Ce2 O2 Po1 (space group I4/mmm)
functional: DFT-r2SCAN
total spin moment: 2.0 μB per formula unit

CoNi2Cu (space group P-6m2)
functional: WC
remark: another spin order may be lower
net magnetisation: 2.75 μB per formula unit

Fe-Co-Ni-Pd compound Fe₂Co₅NiPd₄ (space group Cm)
functional: DFT-PBEsol
remark: another spin order may be lower
magnetic moment: 16.29 μB per formula unit

AgCdCrF6 (space group P-31c)
functional: DFT-r2SCAN
remark: another spin order may be lower
magnetic moment per formula unit: 3.00 μB